Calculated properties

Formula, Space group, Case, Method, Remark, Result
Dy3Sc2S7, C2/m, (001) surface, DFT-r2SCAN, -, surface energy 0.71 J/m2
Au3SbBi2, -, "(100) film, t_film ≈ 14 Å, surface ∥ parent {11-20}_hex", DFT-HSE06, doubtful: this k-mesh is coarse for a metal, work function 4.28 eV
W2RuB2, No. 128, -, DFT-r2SCAN, -, states at the Fermi level per eV per atom of its element (W 5d) 0.37; states at the Fermi level per eV per atom of its element (Ru 4d) 0.45; states at the Fermi level per eV per atom of its element (B 2p) 0.049
V2Rh6Ir, C2/m, -, DFT-r2SCAN, -, interband ε2 (3 eV) 22; interband ε2 (5 eV) 5.5
Ti4Fe5Zn, No. 123, -, DFT-r2SCAN, -, permittivity at 633 nm (ε1) 4.2; permittivity at 633 nm (ε2) 16
NaSrTmCl6, P-31c, -, r2SCAN+rVV10, -, "electrons per atom (filled shells, Tm 5d) 1.7; electrons per atom (filled shells, Cl 3p) 5.6; band centre from the valence band top (filled shells, Cl 3p) -1.25 eV"
V3Ru4Ge, No. 47, -, DFT-r2SCAN, -, field gradient Vzz (Ge) 4.86 ×10²¹ V/m²; field gradient's asymmetry (Ge) 0.06; quadrupole coupling size (Ge) 23.0 MHz; highest NQR line (Ge) 3.83 MHz
NaSn(C2O4)F·H2O, No. 2, -, r2SCAN+rVV10, without LO-TO splitting, highest zone-center phonon 3652 cm-1